First-principles data

With r2SCAN+rVV10, we obtain for Zn6HgS6Se [R3m] a cell volume (hexagonal axes, 42 atoms) of 864.3 Å³.